Ti2Mn3Al (space group Cmmm) by PET-OMat-S (machine-learned potential) → unit cell volume 159.5 Å³, number of formula units Z 2
ordered Nb3Te0.5Se0.5 (space group Pm-3) by PET-OMAD-S (machine-learned potential) → unit cell volume 138.6 Å³, number of atoms in the cell 8
SrPbSn2O6 (space group Pmn21) by r²SCAN → unit cell volume (Z = 2) 267.6 Å³, volume per atom 13.38 Å³
Cs2SnBrI5 (space group I4mm) by r²SCAN → unit cell volume 806.8 Å³, number of atoms in the cell 18
K2BiAsSnS6 (space group P3) by MACE-MPA-0 (machine-learned potential) → unit cell volume 305.2 Å³, number of formula units Z 1
In4NAs3 (space group R3m) by GGA-PBE → unit cell volume (hexagonal axes, Z = 3) 624.9 Å³
Sr2MnSbO6 (space group I4/m) by r2SCAN+U → unit cell volume 249.8 Å³, number of atoms in the cell 20
cubic perovskite AgMgF3 by WC → unit cell volume (Z = 1) 60.12 Å³
zinc-blende indium monophosphide (space group F-43m) by PET-OMAD-S (machine-learned potential) → unit cell volume (8 atoms) 203.4 Å³, volume per atom 25.42 Å³
Ti3PdSi4 (space group Pm) by GGA-PBEsol → unit cell volume 116.2 Å³, number of atoms in the cell 8, volume per atom 14.52 Å³
Ba2AgAsO6 (space group I4/m) by HSE → unit cell volume (20 atoms) 271.0 Å³
Nd2GaSe (space group Cmcm) by r2SCAN+rVV10 → unit cell volume 420.3 Å³, number of formula units Z 4
LiSrLaFeO6 (space group Cm) by r2SCAN+U → unit cell volume 226.6 Å³, number of formula units Z 2
ordered Sb2Se1.5Te1.5 (space group Pm) by PET-OMAD-S+D3(BJ) (machine-learned potential) → unit cell volume 543.4 Å³, number of atoms in the cell 20
LiLa2FeO6 (space group P21/c) by GGA-PBE → unit cell volume 232.4 Å³, number of formula units Z 2
CsCu2Br3 (space group Cmcm) by LDA → unit cell volume (24 atoms) 634.0 Å³, volume per atom 26.42 Å³
SiGe2 (space group P-3m1) by GGA-PBE → unit cell volume (Z = 2) 136.1 Å³, volume per atom 22.69 Å³
GaInPAs (space group Ima2) by optB88-vdW → unit cell volume 817.6 Å³, number of formula units Z 8, volume per atom 25.55 Å³
ZrPdGe (space group Pnma) by r²SCAN → unit cell volume (12 atoms) 205.7 Å³
PbTe3 (space group P4/mmm) by SevenNet-0 (machine-learned potential) → unit cell volume (Z = 1) 136.2 Å³, volume per atom 34.06 Å³
Zr4InGeN2 (space group P-6m2) by GGA-PBEsol → unit cell volume 130.0 Å³, number of atoms in the cell 8
Pb3Ge3Si2 (space group R3m) by r²SCAN → unit cell volume (hexagonal axes) 662.3 Å³, number of formula units Z 3
MgSc5Ni3Au3 (space group Imm2) by r²SCAN → unit cell volume (24 atoms) 417.0 Å³
L21 HfNi2Al by LDA → unit cell volume 212.0 Å³, number of formula units Z 4
Os2AgGaAl2 (space group P4mm) by r²SCAN → unit cell volume 86.34 Å³, number of atoms in the cell 6
Ta2FeGa3 (space group P63/mmc) by r²SCAN → unit cell volume 175.2 Å³, number of atoms in the cell 12, volume per atom 14.60 Å³
CoPbH3 (space group Cmcm) by rev-vdW-DF2 → unit cell volume 226.4 Å³, number of formula units Z 4
NaNbN2 (space group P3121) by r²SCAN → unit cell volume (12 atoms) 188.0 Å³
Mg2PtSi2 (space group P4/mbm) by HSE → unit cell volume 167.5 Å³, number of atoms in the cell 10
AgSn2 (space group P63/mmc) by MACE-MPA-0 (machine-learned potential) → unit cell volume (Z = 2) 148.5 Å³, volume per atom 24.76 Å³
ordered TlGaS1.5Te0.5 (space group P3m1) by MACE-MPA-0+D3(BJ) (machine-learned potential) → unit cell volume (8 atoms) 217.9 Å³
GeSi4 (space group I-4m2) by BLYP → unit cell volume 439.2 Å³, number of atoms in the cell 20